Simulation summary

compound  space group  theory  result
Pd3AgNa4O8  C2/m  DFT (r2SCAN)  cell volume (Z = 2) 381.8 Å³
InCd2LiS4  I-42m  DFT (PBEsol)  unit-cell volume (Z = 2) 377.0 Å³
MnCaP2  I-42d  DFT (PBE)  conventional cell volume (Z = 4) 333.0 Å³
Al4Cu5Ru  P3m1  HISS  cell volume (Z = 1) 136.4 Å³; volume per atom 13.64 Å³
ZnAg4Mg3  I4/mmm  DFT (r2SCAN)  unit cell volume 276.2 Å³; number of formula units Z 2
Ni4CaS8  R-3m  HSE03  unit cell volume (hexagonal axes) 770.0 Å³; number of formula units Z 3
KNa4LiBi2  R-3m  r2SCAN+rVV10  volume of the conventional unit cell (hexagonal axes) 664.1 Å³; number of formula units Z 3
MnCoK2S4  P2/m  DFT (r2SCAN)  unit cell volume 158.1 Å³; number of atoms in the cell 8; volume per atom 19.76 Å³
Au2PTe3I2  Pm  PET-OMat-S (machine-learned potential)  volume of the conventional unit cell 242.6 Å³; number of atoms in the cell 8; volume per atom 30.33 Å³
Tb6Ni2Ga  Immm  DFT (PBE)  unit-cell volume 891.7 Å³; number of atoms in the cell 36
YIn3Sc2N6  P3m1  DFT (r2SCAN)  volume of the unit cell 151.1 Å³; number of formula units Z 1
Ti2HfN3  P-3m1  DFT (r2SCAN)  conventional cell volume (Z = 1) 61.44 Å³
Zr2YTe3  Amm2  r2SCAN+rVV10  conventional cell volume 307.8 Å³; number of formula units Z 2
Mg4CdS5  C2/m  DFT (PBE)  volume of the unit cell 370.0 Å³; number of atoms in the cell 20
LaRbSe2  R-3m  PET-OMAD-S (machine-learned potential)  unit cell volume (hexagonal axes) 398.0 Å³; number of formula units Z 3
cubic TiCaO3  -  DFT-LDA  cell volume V (5 atoms) 55.35 Å³
CuBaAs2O7  P21/c  DFT (r2SCAN)  unit cell volume 641.5 Å³; number of atoms in the cell 44
SiSO  I212121  PET-OMAD-S (machine-learned potential)  cell volume V (Z = 4) 219.0 Å³
CuRh2Si2  P4/mbm  hybrid DFT (HSE06)  cell volume 130.0 Å³; number of atoms in the cell 10
ZnCdSSe  Pmm2  DFT (PBEsol)  conventional cell volume 95.23 Å³; number of formula units Z 1
RuCa2H6  Fm-3m  r2SCAN+D3(BJ)  cell volume 362.9 Å³; number of atoms in the cell 36; volume per atom 10.08 Å³
AlGa5Sb6  Cm  PET-OMat-S (machine-learned potential)  unit cell volume (Z = 2) 721.9 Å³; volume per atom 30.08 Å³
GaCd24Hg7Se32  P-43m  r2SCAN+rVV10  unit cell volume 1824 Å³; number of formula units Z 1
Ba3Mg6Pt3AgAu2  Fmm2  DFT (PBEsol)  unit cell volume 1407 Å³; number of atoms in the cell 60